Crystal  Space group  Case  Method  Remark  Result
trigonal PdCoSrO6  P-31m  [0001] axis strained by +2%, remaining dimensions unchanged  r²SCAN  doubtful  energy relative to the unstrained structure 1.554 meV/atom
α-magnesium sesquicarbide  -  [001]–[010] shear strain: +2.25%  PET-MAD-S 1.6 (machine-learned potential)  -  energy relative to the unstrained structure 0.581 meV/atom; shear stress 0.625 GPa
InAl5N4As2  R3  +2.4% biaxial strain in the (0001) plane  r²SCAN  -  energy relative to the unstrained structure 14.54 meV/atom; average in-plane normal stress (+ tensile, − compressive) 5.952 GPa
L10 PtV  -  [001] axis strained uniaxially by -1%  MEAM (force field)  -  energy relative to the unstrained structure 2.714 meV/atom; uniaxial stress σ (positive in tension) -6.474 GPa
rhombohedral LaAlO3  R-3c  +2% uniaxial strain along [11-20]  GGA-PBEsol  -  energy relative to the unstrained structure 3.297 meV/atom; uniaxial stress σ (positive in tension) 5.639 GPa
C40 chromium disilicide  P6222  (0001) plane strained biaxially by -3%  LDA  -  energy relative to the unstrained structure 32.53 meV/atom; average in-plane normal stress (+ tensile, − compressive) -16.47 GPa
rhombohedral Sn3Pb4Te7  R3m  (0001) plane strained biaxially by -2.4%  GGA-PBEsol  -  energy relative to the unstrained structure 7.579 meV/atom; average in-plane normal stress (+ tensile, − compressive) -1.476 GPa
magnesite (MgCO3)  R-3c  -1.5% uniaxial strain along [1-100]  PET-OMat-S+D3(BJ) (machine-learned potential)  -  energy relative to the unstrained structure 1.565 meV/atom; uniaxial stress σ (positive in tension) -3.446 GPa